DFT results

Crystal & Symmetry & Functional & n (r²SCAN) & Birefringence Δn (r2SCAN) \\
\hline
ZnCdLi2Sb2 & P-4m2, tetragonal & r2SCAN, on the structure from r2SCAN+rVV10, of the electrons alone, at long wavelengths & 3.902 & 0.024 \\